Computed values

Crystal & Space group & Method & Remark & ΔE relative to the R-3m configuration [meV per atom] \\
\hline
cubic LiSmS2 & Fd-3m & HSE06 & doubtful: it includes the strain energy of another functional's geometry & -252.6 \\